Simulation summary

r2SCAN+SOC run on La2Ru4ZnGe3 (P-4m2) finished: unit-cell volume (10 atoms) = 185.9 Å³
GGA-PBEsol run on Mg2In7 (P-31m) finished: unit-cell volume (Z = 1) = 220.4 Å³
HSEsol run on Au7In8Se16I (Pmm2) finished: unit-cell volume (Z = 1) = 923.2 Å³
rVV10 run on ZrSn2S5Se (P3m1) finished: unit-cell volume (9 atoms) = 216.0 Å³, volume per atom = 24.00 Å³
GGA-PBEsol run on AuGaS2 (P42/m) finished: unit-cell volume (8 atoms) = 222.1 Å³
PET-MAD-S 1.6 (machine-learned potential) run on chalcopyrite CuGaTe2 finished: unit-cell volume = 438.8 Å³, number of formula units Z = 4, volume per atom = 27.42 Å³
GGA-PBEsol run on Ti6CrIr5 (Cmmm) finished: unit-cell volume (24 atoms) = 344.3 Å³
PET-OMAD-S (machine-learned potential) run on ordered Rb0.5Li0.5Br (Immm) finished: unit-cell volume (16 atoms) = 489.3 Å³